First-principles data

compound	symmetry	theory	unscreened plasma energy of free electrons [eV]	least unscreened plasma energy over polarisations [eV]	lowest plasmon [eV]	plasmonic quality −ε1/ε2 at 633 nm	sunlight absorbed by an opaque piece [%]	daylight through a 10 nm film [%]
RhPrGe$_3$	I4mm	DFT-r2SCAN	4.14	4.04	15.83	0.08	43	21